Simulation summary

According to rev-vdW-DF2, DySbTe3 [P2/m] (remark: 4f moments left out) has a total magnetic moment of 0.00 μB/formula unit.
At the DFT-PBE level, Pb2TiVO6 [P4/mmm] (remark: another spin order may be lower) shows a total spin moment per formula unit of 0.98 μB.
At the DFT-r2SCAN level, LiCaSb [Pnma] shows a net moment per formula unit of 0.00 μB.
At the DFT-PBEsol level, Fe3NiSi2 [Amm2] (remark: another spin order may be lower) shows a net magnetisation per formula unit of 4.82 Bohr magnetons.
According to DFT-r2SCAN, CsSc3Ir2Sn [I4/mmm] (remark: the magnetic order is undecided) has a total spin moment of 0.12 μB per formula unit.
According to DFT-PBE, KFeS2 [C2/c] has a total spin moment of 5.0 μB/formula unit.
According to r2SCAN+rVV10, SrGdBi [I4/mmm] has a net moment of 8.24 μB/formula unit.
At the PBEsol+SOC level, Sr2CoZnO2Se2 [P3m1] (remark: not the ground state) shows a total magnetic moment of 3.00 μB per formula unit.
At the DFT-HSE06 level, BeSiB2N4 [I-4] shows a total spin moment per formula unit of 0.00 μB.
At the DFT-PBEsol level, Ba2ErBiO6 [Fm-3m] (remark: another spin order may be lower) shows a magnetic moment per formula unit of 3.0 μB.
According to r2SCAN+U, ZnCo4O5 [P-4m2] has a magnetic moment per formula unit of 0.00 μB.
At the DFT-r2SCAN level, LaNi3Rh2 [P6/mmm] shows a magnetic moment per formula unit of 2.95 μB.
At the DFT-r2SCAN level, BaAg3Ga2 [Cmcm] shows a magnetic moment per formula unit of 0.00 μB.
At the r2SCAN+U level, V2O(PO4)2F2 [I4mm] shows a magnetic moment of 0.00 μB per formula unit.
At the HSE06+D3 level, Ni2MnIn [Fm-3m] (remark: D3 may have made this false) shows a total spin moment per formula unit of 6.0 μB.
At the rSCAN level, VGa3 [Pm-3n] (remark: not the ground state) shows a net moment per formula unit of 2.90 μB.
According to DFT-PBE, CsVO2 [P4/mmm] (remark: not the ground state) has a total spin moment of 2.54 μB/formula unit.
According to DFT-r2SCAN, Zr2Zn [I4/mmm] has a magnetic moment of 0.00 μB per formula unit.
At the HSE06+D3 level, NiInSb2 [I-42d] shows a magnetic moment of 0.00 μB per formula unit.
According to r2SCAN+rVV10, CaPbO2 [Pmmn] has a net magnetic moment of 0.00 μB/formula unit.
At the DFT-r2SCAN level, CuTaS3 [P-1] shows a magnetic moment of 0.00 μB per formula unit.
At the r2SCAN+U level, Sr7Mn4O15 [I4/mmm] shows a magnetic moment of 0.00 μB/formula unit.
At the rev-vdW-DF2 level, Sn2TaSe2 [Fmm2] shows a magnetic moment per formula unit of 0.00 μB.
According to DFT-PBE, BiRhS [P213] has a magnetic moment of 0.00 μB/formula unit.